Calculated properties

At the DFT-r2SCAN level, Li2CaO2 [P-3m1, no. 164] shows a computed least direct gap of 4.96 eV.